Computed values

compound, space group, theory, result
WAl2, Cmcm, HSE06, unit cell volume 179.6 Å³; number of formula units Z 4
SrLaRu2Ge2, P4mm, HSE06, unit cell volume 137.6 Å³; number of atoms in the cell 6; volume per atom 22.93 Å³
Li2CO3, C2/m, GGA-PBEsol, unit cell volume (Z = 4) 213.9 Å³; volume per atom 8.912 Å³
FeCoNi2, P-3m1, PET-OMat-S (machine-learned potential), unit cell volume (4 atoms) 43.97 Å³
cubic Cs2AgBiCl6, -, r2SCAN+D4, unit cell volume (40 atoms) 1249 Å³
Fe2PdAl2B2, Cmmm, GGA-PBEsol, unit cell volume 144.9 Å³; number of atoms in the cell 14
Ca6In5Ga, Cmmm, r²SCAN, unit cell volume 662.2 Å³; number of atoms in the cell 24
zinc blende SiGe, F-43m, GFN1-xTB (tight binding), unit cell volume 185.1 Å³; number of formula units Z 4
ordered Sn0.125Si0.375Ge0.5, P-43m, PET-OMAD-S (machine-learned potential), unit cell volume 182.9 Å³; number of atoms in the cell 8; volume per atom 22.86 Å³
CdGeO3, P41, r²SCAN, unit cell volume (Z = 4) 389.2 Å³
LiSbS2, P2/c, r²SCAN, unit cell volume 177.2 Å³; number of atoms in the cell 8
ScTaAl2, P4/mmm, r²SCAN, unit cell volume 70.96 Å³; number of formula units Z 1; volume per atom 17.74 Å³